Computed values

We ran r²SCAN+U on Ba4O12SrU3 (C2) and found that its shortest U–O distance is 2.06 Å, its shortest Sr–O distance is 2.42 Å and its shortest Ba–O distance is 2.66 Å.
We ran r2SCAN on Ge2NSc2Ti2 (I4/mmm) and found that its shortest Ti–N distance is 2.01 Å, its shortest Sc–N distance is 2.32 Å and its shortest Ti–Ge distance is 2.80 Å.